Calculated properties

La2Ni2Zn3Al (space group Cm) | DFT (r2SCAN) | formation energy -0.4 eV/atom
MgBeZn2Se4 (space group P3m1) | SevenNet-0 (machine-learned potential) | formation energy -0.8 eV/atom
HgZn4Se3Te2 (space group R3m) | DFT (LDA) (remark: doubtful: it includes the strain energy of another functional's geometry) | formation energy -0.4 eV/atom
C12H24CaCl2N6O7 (space group C2) | r2SCAN+rVV10 | formation energy -0.6 eV/atom
YTeI (space group Pmmn) | r2SCAN+rVV10 | formation energy -1.7 eV/atom
ordered Ge0.5Si0.5 (space group P63mc) | DFT (r2SCAN) | formation energy 0.0 eV/atom
ordered PdGe0.25Si0.75 (space group Pm) | DFT (r2SCAN) | formation energy -0.5 eV/atom
CdHgZn2S4 (space group Pm) | DFT (PBEsol) | formation energy -0.6 eV/atom